DFT results

| Compound | Symmetry | Case | Method | Remark | Result |
|---|---|---|---|---|---|
| MgNiO2 | R-3m, No. 166 | - | r²SCAN+U | - | average phonon frequency of the Mg atoms 346 cm-1; average phonon frequency of the Ni atoms 231 cm-1; average phonon frequency of the O atoms 438 cm-1 |
| TbCo2Ge2 | I4/mmm, No. 139 | - | r²SCAN | - | average Bader volume per Tb atom 16.5 Å³; average Bader volume per Co atom 13.6 Å³; average Bader volume per Ge atom 17.7 Å³ |
| C4H5LiO6 | P21, No. 4 | - | r²SCAN | signs depend on the cell's orientation | second-harmonic generation coefficient d23 0.41 pm/V; second-harmonic generation coefficient d14 -0.19 pm/V; second-harmonic generation coefficient d22 0.11 pm/V; second-harmonic generation coefficient d16 -0.08 pm/V |
| Rb2Al2AsP | P2/c | 2 + 2 superlattice | PBEsol | - | orientationally averaged effective hole mass (harmonic average) 0.442 m_e |
| CaLuMn4Si4 | P4/mmm | - | PBEsol+DMFT at 600 K with a fixed double counting | - | magnetic-ion contribution to the states at the poorer edge of the DMFT gap (0 if there is no gap or a wide band sets it) 0.00 % |
| Fe3SnGe2 | P6/mmm, No. 191 | - | r²SCAN | - | bulk modulus B 116 GPa |
| Pd6GaGe | I-42m, No. 121 | - | r²SCAN | - | bare conduction-electron plasma energy Ep 3.83 eV; minimum unscreened plasma energy over polarizations 3.04 eV; plasmonic FOM (−Re ε/Im ε) at 633 nm 0.18; solar absorptance αs (opaque) 39 %; daylight transmittance of a 10 nm film 20 %; width of the energy range where the principal components of Re ε differ in sign 0.00 eV |
| Ti2Fe2Os2AlSb | P-4m2, No. 115 | (100) surface plane, without spin polarization | r²SCAN | - | specific surface energy 2.78 J m-2 |
| Hf3Zr3MnSb2 | P-62m, No. 189 | - | r²SCAN | - | 11 component of the elastic stiffness tensor in Voigt notation 209 GPa; 12 component of the elastic stiffness tensor in Voigt notation 88.7 GPa; 13 component of the elastic stiffness tensor in Voigt notation 78.7 GPa; 33 component of the elastic stiffness tensor in Voigt notation 143 GPa; 44 component of the elastic stiffness tensor in Voigt notation 85.5 GPa |
| WSeS/ZrSe2 heterobilayer | - | - | r²SCAN+rVV10 | - | binding energy Eb 15.6 meV/Å²; d_int 3.39 Å; interfacial dipole step ΔV -0.0496 eV |
| Ta3Ti2C5 | R-3m, No. 166 | neutral Ta vacancy (site 2 of 2), 40-atom simulation cell | PBEsol | - | electronic density of states near the Fermi level (within about 0.4 eV) 0.246 states/eV per atom |
| Ti5NbMn4 | P4/mmm, No. 123 | - | r²SCAN | - | modulus of elasticity in shear 48 GPa |
| Au3(AsF6)2F6 | P21/c, No. 14 | - | r²SCAN+rVV10 shifted to the HSE06 gap | - | n(0) 1.69; high-frequency dielectric constant ε∞ 2.84; RI at 589 nm 1.75; long-wavelength birefringence 0.205; birefringence Δn at 589 nm 0.262; photon energy at which the direct absorption coefficient reaches 1 μm⁻¹ 2.72 eV |
| HfNi2Si3 | I4/mmm, No. 139 | - | r²SCAN | - | imaginary part of the interband dielectric function at 3 eV 19; imaginary part of the interband dielectric function at 5 eV 11 |
| SO3 | P21/c | holes | HSE06 with spin–orbit coupling | - | Seebeck coefficient α for a doping density of 1e+18/cm³ at 600 K 780 μV/K; Seebeck coefficient α for a doping density of 1e+19/cm³ at 600 K 581 μV/K; Seebeck coefficient α for a doping density of 1e+20/cm³ at 600 K 384 μV/K; Seebeck coefficient α for a doping density of 1e+21/cm³ at 600 K 194 μV/K |
| LaInBi2 | P4/mmm, No. 123 | - | r²SCAN+rVV10 | - | width of the energy range where the principal components of Re ε differ in sign 0.00 eV; avg. Im ε_inter for λ from 800 to 2500 nm 41 |
| Ti2PdPt | P4/mmm, No. 123 | - | r²SCAN | - | g(EF) 0.70 per eV per atom |
| bixbyite In2O3 | Ia-3 | Zn on In's site next to Zn on In's site | HSE06 | the host may rearrange around Zn_In–Zn_In(+2); the host may rearrange around Zn_In–Zn_In(+1) | (2+/+) double donor level above the valence band 0.17 eV; (2+/+) double donor level below the conduction band 2.43 eV |
| W3Ge4 | I4/mmm, No. 139 | - | PBEsol | - | stiffness matrix element C44 184.6 GPa; VRH Poisson's ratio 0.207; polycrystalline longitudinal sound velocity 5.546 km/s; polycrystalline transverse sound velocity 3.370 km/s; Debye temperature derived from elastic moduli 449.9 K |
| HfSTe | P2/m, No. 10 | ultrathin sheet, 2-layer slab | r²SCAN+D3(BJ) | - | mean nearest-neighbour (NN) spacing 2.651 Å; geometric thickness (center to center of the outermost atoms) 10.27 Å; mean interlayer d-spacing 6.518 Å |
| La4Bi2SbSe | P2/m | - | r²SCAN+rVV10 | - | calculated energy gap including spin-orbit interaction 0.00 eV |
| SiP2Se6 | R3, No. 146 | n-type conduction | HSE06 with spin–orbit coupling | - | max. power factor/τ (Seebeck magnitude ≥ 100 μV/K, T = 300 K) 1.9 ×10¹⁰ W/(m K² s); max. power factor/τ (Seebeck magnitude ≥ 100 μV/K, T = 600 K) 21 ×10¹⁰ W/(m K² s) |
| ordered Sr3As0.5P1.5 | P21/c, No. 14 | - | r²SCAN+rVV10 | - | E_above_hull 64 meV per atom; cohesive energy per atom 3.77 eV per atom; ρ 3.43 g cm⁻³ |
| Bi3O4Br | P4/mmm, No. 123 | - | MACE-MPA-0 (machine-learned potential) | without LO-TO splitting | top zone-centre optical mode 479 cm-1 |